Simulation summary

We ran r2SCAN meta-GGA on Rh<sub>3</sub>CuAl<sub>2</sub> (P4/mmm) (remark: metallic, and in good metals electrons carry most of the heat) and found that its PBEsol Wiedemann-Franz electronic thermal conductivity κ<sub>el</sub> at 300 K is 83 W/mK, its B/G ratio is 2.06, its longitudinal wave velocity is 6.22 km/s, its transverse acoustic velocity is 3.38 km/s, its Debye sound velocity v<sub>D</sub> is 3.77 km/s, its Debye temperature (Θ<sub>D</sub>) is 477 K and its minimum lattice thermal conductivity κ<sub>min</sub> is 1.3 W/mK.
When the (100) surface plane of ordered Ge<sub>0.8</sub>Si<sub>0.2</sub> (C2/m) (17.2 Å slab, dangling bonds saturated with H) is calculated with HSE06@PBE, the computed band-gap energy is 1.29 eV. Experiment gives bulk Ge0.8Si0.2 (alloy, Fd-3m) a band gap of 0.86 eV (single crystal).
We ran r2SCAN+rVV10 with HSE06 band edges on a vanadium-on-Cu substitution in copper indium ditelluride (CuInTe<sub>2</sub>) (I-42d) and found that its E(+2/+1) - E<sub>VBM</sub> is 0.03 eV, its E<sub>CBM</sub> - E(+2/+1) is 1.00 eV, its E(+1/0) - E<sub>VBM</sub> is 0.92 eV and its E<sub>CBM</sub> - E(+1/0) is 0.10 eV.
We ran r2SCAN meta-GGA on Ce<sub>2</sub>NHCl<sub>2</sub> (Ibam) and found that its atomization energy per atom is 4.98 eV/atom and its ρ is 5.25 g/cm3.
When Ca<sub>3</sub>Zn<sub>4</sub>Sn<sub>4</sub> (Immm) is calculated with r2SCAN meta-GGA, the bare intraband plasma frequency ħω_p is 2.67 eV, the smallest principal value of unscreened ħω_p is 1.81 eV, the lowest plasmon energy ħω_pl is 12.83 eV, the solar absorptance α<sub>s</sub> (opaque) is 43 %, the fraction of daylight transmitted by a 10-nm-thick film is 13 % and the hyperbolic window width is 0.00 eV.
We ran r2SCAN meta-GGA on Sc4Ni2Pd (R-3m) and found that its distance between the nearest scandium and nickel atoms is 2.69 angstrom and its distance between the nearest scandium and palladium atoms is 2.79 angstrom.
We ran r2SCAN meta-GGA on Y<sub>2</sub>Pt<sub>3</sub>AgGa<sub>4</sub> (P-4m2) and found that its PDOS(E<sub>F</sub>) of yttrium 4d orbitals per eV per atom of Y is 0.81, its PDOS(E<sub>F</sub>) of platinum 5d orbitals per eV per atom of Pt is 0.28, its PDOS(E<sub>F</sub>) of silver 4d orbitals per eV per atom of Ag is 0.096, its PDOS(E<sub>F</sub>) of gallium 4s orbitals per eV per atom of Ga is 0.035 and its PDOS(E<sub>F</sub>) of gallium 4p orbitals per eV per atom of Ga is 0.45.
When CrPd<sub>5</sub>Au<sub>2</sub> (I4/mmm) is calculated with r2SCAN meta-GGA, the compression modulus is 170 GPa.
We ran r2SCAN+rVV10 on amorphous Se-S-Ge (33 at.% S and 10 at.% Ge, balance Se) (remark: a learned potential made the glass) and found that its mean Born effective charge of germanium is 2.43 e, its mean Born effective charge of sulfur is -0.56 e and its mean Born effective charge of selenium is -0.10 e.
When Rh2NiZn4 (I4/mmm) is calculated with DFT (PBEsol), the DOS within ~0.4 eV of E<sub>F</sub> is 0.261 states/eV per atom.
We ran r2SCAN with HSE06 band edges on H on O's site in monoclinic HfO2 (P21/c) (site 4e at 0.43 0.17 0.66) and found that its E(+1/0) - E<sub>VBM</sub> is 5.03 eV and its E<sub>CBM</sub> - E(+1/0) is 0.66 eV.
We ran r2SCAN meta-GGA on Sr<sub>2</sub>Au<sub>2</sub>Ga<sub>3</sub> (C2/m) and found that its Ga–Ga nearest-neighbor distance is 2.47 angstrom, its distance between the nearest gold and gallium atoms is 2.60 angstrom and its distance between the nearest strontium and gallium atoms is 3.22 angstrom.
We ran r2SCAN+U on LaCoSeO<sub>6</sub> (P312) (300 K) and found that its 50% thermal conductivity accumulation frequency at 100 nm grain size is 99 1/cm and its 90% thermal conductivity accumulation frequency at 100 nm grain size is 351 1/cm.
When Sc<sub>2</sub>FeIr<sub>5</sub>B<sub>2</sub> (P4/mbm) is calculated with r2SCAN meta-GGA, the scandium electric field gradient (V<sub>zz</sub>) is -0.97 ×10²¹ V/m², the EFG asymmetry parameter η at the Sc site is 0.22, the Sc quadrupolar coupling magnitude is 5.18 MHz, the highest ν<sub>NQR</sub>(Sc) is 1.10 MHz, the iron electric field gradient (V<sub>zz</sub>) is 2.74 ×10²¹ V/m² and the EFG asymmetry parameter η at the Fe site is 0.00.
We ran r2SCAN meta-GGA on Pb2ZnSi2O7 (P-421m) and found that its energy above the ground-state hull is 1 meV/atom, its atomization energy per atom is 5.28 eV/atom, its ρ is 6.31 g/cm3 and its formation energy with SOC is -2.200 eV/atom.
When K<sub>4</sub>OsO<sub>5</sub> (C2) is calculated with r2SCAN meta-GGA, the compression modulus is 30 GPa.
We ran WC on BaLa (Cmmm) and found that its volume is 42.1 Å³/atom.
When La<sub>2</sub>MgPt<sub>3</sub>Ge<sub>4</sub> (P-4m2) is calculated with r2SCAN meta-GGA, the Im ε<sub>inter</sub> at ħω = 0.5 eV is 42, the Im ε<sub>inter</sub> at ħω = 0.75 eV is 29, the Im ε<sub>inter</sub> at ħω = 1 eV is 22, the Im ε<sub>inter</sub> at ħω = 1.25 eV is 16, the Im ε<sub>inter</sub> at ħω = 1.5 eV is 15 and the Im ε<sub>inter</sub> at ħω = 2 eV is 12.
We ran r2SCAN+U+rVV10 on Cs<sub>2</sub>CuHgCl<sub>6</sub> (I4/mmm) and found that its cesium electric field gradient (V<sub>zz</sub>) is -0.78 ×10²¹ V/m², its EFG asymmetry parameter η at the Cs site is 0.00, its Cs quadrupolar coupling magnitude is 0.064 MHz, its highest ν<sub>NQR</sub>(Cs) is 0.014 MHz, its copper electric field gradient (V<sub>zz</sub>) is -10.5 ×10²¹ V/m² and its EFG asymmetry parameter η at the Cu site is 0.00.
When a Zn-on-In substitution (Zn<sub>In</sub>) in MgIn<sub>2</sub>SnAs<sub>4</sub> (I-42m) is calculated with HSE06 hybrid DFT, the E(0/-1) - E<sub>VBM</sub> is 0.03 eV and the E<sub>CBM</sub> - E(0/-1) is 0.89 eV.
We ran r2SCAN meta-GGA on ScAg<sub>2</sub>Al<sub>3</sub> (P6/mmm) and found that its DOS within ~0.4 eV of E<sub>F</sub> is 0.295 states/eV per atom.
When chalcopyrite AISe (+0.5% (110) biaxial strain) is calculated with HSE06 hybrid DFT, the strain perpendicular to the (110) plane is -0.473 %.
We ran r2SCAN meta-GGA on CaNiRuGe<sub>2</sub> (I-4m2) and found that its germanium electric field gradient (V<sub>zz</sub>) is -7.17 ×10²¹ V/m², its EFG asymmetry parameter η at the Ge site is 0.61, its Ge quadrupolar coupling magnitude is 34.0 MHz and its highest ν<sub>NQR</sub>(Ge) is 5.49 MHz.
When amorphous La-Al-O (cation ratio La:Al = 65:35) is calculated with r2SCAN+rVV10 (remark: a learned potential made the glass), the electronic dielectric constant is 3.78 and the static dielectric constant (electronic + ionic) is 20.5.
When electrons in ZnAl2B28 (P1) is calculated with r2SCAN with spin–orbit coupling (remark: The undoped crystal's own electrons and holes change the coefficient by 10 μV/K or more up to 10¹⁹ per cm³ at 900 K, and the second set's often at heavier doping and lower temperature too. Those values hang on the gap, and on giving electrons and holes the same relaxation time. r2SCAN usually makes a gap too narrow. HSE06 gives these bands a gap of 1.27 eV), the thermopower at 900 K for a doping level of 1e+18 cm⁻³ is -174 uV/K, the thermopower at 900 K for a doping level of 1e+19 cm⁻³ is -448 uV/K, the thermopower at 900 K for a doping level of 1e+20 cm⁻³ is -288 uV/K and the thermopower at 900 K for a doping level of 1e+21 cm⁻³ is -90 uV/K.
When p-type carriers in Cu<sub>3</sub>NbSe<sub>3</sub>S (R3m) is calculated with r2SCAN with spin–orbit coupling, the peak τ-scaled power factor σS²/τ at 300 K is 13 ×10¹⁰ W/(m K² s), the peak τ-scaled power factor σS²/τ at 600 K is 35 ×10¹⁰ W/(m K² s) and the peak τ-scaled power factor σS²/τ at 900 K is 51 ×10¹⁰ W/(m K² s).
When Al2Hf2O7 (C2/m) is calculated with AM05+U, the computed band-gap energy is 3.73 eV.
We ran r2SCAN meta-GGA on Y<sub>2</sub>NiSi (Amm2) and found that its bare intraband plasma frequency ħω_p is 2.40 eV, its smallest principal value of unscreened ħω_p is 1.40 eV, its lowest plasmon energy ħω_pl is 14.27 eV, its −ε′/ε″ (633 nm) is 0.06, its solar absorptance α<sub>s</sub> (opaque) is 45 % and its fraction of daylight transmitted by a 10-nm-thick film is 30 %.
We ran r2SCAN+rVV10 on germanium(II) sulfide (GeS) (P3m1) (300 K) and found that its lattice thermal conductivity along the a axis within a single 100 nm grain is 8.9 W/mK, its lattice thermal conductivity along the b axis within a single 100 nm grain is 8.9 W/mK and its lattice thermal conductivity κ<sub>L</sub> of an individual 100 nm crystallite along the c axis is 2.1 W/mK.
When Mg<sub>3</sub>Ga<sub>2</sub>Se<sub>6</sub> (R3) (600 K) is calculated with r2SCAN+rVV10, the κ<sub>L</sub> is 2.0 W/mK, the κ<sub>L</sub> (isotopically pure) is 2.1 W/mK, the κ<sub>L</sub> at 100 nm grain size is 1.4 W/mK, the thermal diffusivity α (lattice only) is 1.3 mm²/s, the isochoric volumetric heat capacity is 1.56 MJ/(m³ K) and the heat-capacity-weighted anharmonic linewidth (% of frequency) is 3.3.
We ran DFT-LDA on Zr<sub>3</sub>Si<sub>2</sub> (P4/mbm) and found that its modulus of rigidity (G) is 97 GPa and its E is 238 GPa.
When SSe2 (P41212) is calculated with DFT (PBEsol), the max. Γ phonon freq. (computed cell) is 271.9 1/cm.